When rhombohedral Al9Ca3Te20Zn3 (R3) is calculated with r2SCAN, the net spin moment is 0.00 μ_B/atom.
We ran r2SCAN+rVV10 on Al2O3-K2O-Y2O3 glass (molar ratio 56:26:18) (remark: a learned potential made the glass) and found that its mass density is 3.078 g/cm3, its Young's modulus is 70.298 GPa, its average coordination number of the cations is 5.177, its average nearest-neighbor bond length is 2.256 Å and its formation energy is -3.111 eV per atom.
We ran r2SCAN + SOC on orthorhombic BaO2Pt (Cmcm) (remark: The undoped crystal's own electrons and holes change the coefficient by 10 μV/K or more up to 10¹⁸ per cm³ at 900 K, and the second set's often at heavier doping and lower temperature too. Those values hang on the gap, and on giving electrons and holes the same relaxation time. r2SCAN usually makes a gap too narrow. HSE06 gives these bands a gap of 1.85 eV) and found that its undoped conductivity σ divided by scattering time τ at 600 K is 0.00049 ×10¹⁸ per Ω m s and its undoped conductivity σ divided by scattering time τ at 900 K is 0.024 ×10¹⁸ per Ω m s.
When hexagonal BHoPt4 (P6/mmm) is calculated with r2SCAN, the resistivity ρ at 300 K is 30.8 uOhm cm.